DFT results

ZnNpO<sub>4</sub> [Cmmm] by r2SCAN+U -> total spin moment 0.00 μB per formula unit
KZr<sub>6</sub>Te<sub>2</sub> [I4/mmm] by r2SCAN+rVV10 -> net moment per formula unit 0.00 μB
Cu<sub>2</sub>CrSiSe<sub>4</sub> [Pmn2<sub>1</sub>] by HSE06 (remark: another spin order may be lower) -> total spin moment per formula unit 4.0 μB
Rb<sub>2</sub>UTcO<sub>6</sub> [Fm-3m] by r²SCAN -> M<sub>tot</sub> per f.u. 0.00 μ_B
NaRaBiTe<sub>3</sub> [Cmcm] by r2SCAN+rVV10 -> net magnetic moment 0.00 μB per formula unit
BeSn(PO<sub>4</sub>)<sub>2</sub> [C2] by r²SCAN -> magnetic moment 0.00 μB per formula unit
Ba<sub>2</sub>MnZn<sub>2</sub>Sb<sub>2</sub>O<sub>2</sub> [I4/mmm] by r²SCAN (remark: other calculations of this phase find no net moment) -> magnetic moment per formula unit 4.91 μB
PrFe<sub>2</sub>C<sub>2</sub> [I4/mmm] by WC (remark: another spin order may be lower) -> net moment per formula unit 1.60 μB
MnSn2F6 [Ccc2] by r²SCAN -> total spin moment per formula unit 0.00 μB
Hf<sub>3</sub>Co<sub>2</sub>Au<sub>3</sub> [P-62m] by r²SCAN -> net magnetic moment 0.00 μB per formula unit
Pd<sub>2</sub>Cu<sub>5</sub> [Cmmm] by r2SCAN+rVV10 -> net magnetic moment 0.00 μB per formula unit
Sb5S8 [F-43m] by r2SCAN+rVV10 -> total magnetic moment 0.00 μB per formula unit
TiHf<sub>2</sub>NbO<sub>8</sub> [C222] by HSEsol (remark: another spin order may be lower) -> net moment 1.00 μB/formula unit
CuMgVO<sub>4</sub> [Cmcm] by r²SCAN -> total spin moment per formula unit 0.00 μB
Fe<sub>9</sub>Ti<sub>3</sub>O<sub>16</sub> [P-1] by r2SCAN+U -> total magnetic moment per formula unit 2.00 μB
FeCoPdNi [Pmmm] by PW91 (remark: another spin order may be lower) -> net magnetic moment 5.50 μB/formula unit